First-principles data

1. Cu3Au-type LiAu₃: DFT-LDA cell volume V (Z = 1) 61.71 Å³
2. SrSc₂Ni₃ (space group #123): r²SCAN cell volume V 107.3 Å³, number of atoms in the cell 6
3. SbS₂ (space group #12): r²SCAN+rVV10 unit-cell volume 574.6 Å³, number of atoms in the cell 24
4. BC₂N (space group #160): r²SCAN+rVV10 unit-cell volume (hexagonal axes, Z = 3) 69.72 Å³
5. Nb₂MoPt (space group #225): GGA-PBEsol cell volume (Z = 4) 261.3 Å³, volume per atom 16.33 Å³
6. TiNi2Al (space group Fm-3m): r²SCAN unit cell volume 200.0 Å³, number of formula units Z 4
7. YAgTe₂ (space group #12): r²SCAN volume of the unit cell 498.6 Å³, number of atoms in the cell 16
8. BaTa5Ni3 (space group R-3m): r²SCAN unit cell volume (hexagonal axes) 964.4 Å³, number of formula units Z 6
9. Rb₃YF₆ (space group #148): r²SCAN unit-cell volume (hexagonal axes) 635.7 Å³, number of formula units Z 3, volume per atom 21.19 Å³
10. RhP (space group #62): GGA-PBEsol volume of the conventional unit cell 109.0 Å³, number of formula units Z 4
11. AlNbO₃ (space group #12): r²SCAN cell volume V 621.0 Å³, number of atoms in the cell 60, volume per atom 10.35 Å³
12. BiSc₂Se₅ (space group #12): r²SCAN+rVV10 unit-cell volume 817.9 Å³, number of formula units Z 4